First-principles data

compound  theory  conventional cell volume (Z = 4) [Å³]
CrB-type TiB  DFT-r2SCAN  84.65